Calculated properties

| Compound | Space group | Method | Result |
|---|---|---|---|
| strontium scandium oxide (Sr3Sc2O6) | No. 139 | r2SCAN+rVV10 | volume of the conventional unit cell 326.9 Å³; number of formula units Z 2 |
| parawollastonite-type CdSiO3 | - | r2SCAN+D3 | volume of the conventional unit cell (60 atoms) 755.4 Å³; volume per atom 12.59 Å³ |
| Cd2Sn4S3Se3 | P2/m | PET-OMAD-S (machine-learned potential) | conventional cell volume 283.9 Å³; number of formula units Z 1 |
| P2Se5 | No. 43 | PET-OMAD-S (machine-learned potential) | cell volume 1567 Å³; number of formula units Z 8; volume per atom 27.99 Å³ |
| Cs2CrCl5 | P4/mmm | r2SCAN+U+rVV10 | cell volume (Z = 1) 257.3 Å³ |
| InB6N7 | No. 42 | PBE+D3 | conventional cell volume 576.2 Å³; number of formula units Z 4; volume per atom 10.29 Å³ |
| BaCdAu2Zn | F222 | vdW-DF | unit cell volume (20 atoms) 540.9 Å³ |
| cubic SnWO4 | - | r²SCAN | unit cell volume (24 atoms) 398.9 Å³ |
| scandium niobium oxide (ScNbO4) | No. 7 | SevenNet-l3i5 (machine-learned potential) | cell volume V 137.9 Å³; number of atoms in the cell 12 |
| magnesium zinc sulfide (Mg3ZnS4) | No. 8 | GGA-PBE | unit-cell volume (16 atoms) 357.5 Å³ |
| lutetium platinum silicide (Lu2Pt5Si2) | No. 123 | GGA-PBEsol | cell volume 147.4 Å³; number of formula units Z 1 |
| lanthanum aluminum lutetium oxide (La2AlLuO6) | No. 156 | SevenNet-0 (machine-learned potential) | volume of the unit cell 141.0 Å³; number of atoms in the cell 10; volume per atom 14.10 Å³ |